First-principles data

strontium digermanide (space group Pnma, no. 62) by r2SCAN -> bulk over shear modulus 1.64, longitudinal sound speed 3.73 km/s, transverse sound speed 2.16 km/s, mean sound speed 2.40 km/s, Debye temperature 238 K, minimum lattice thermal conductivity 0.50 W/(m K)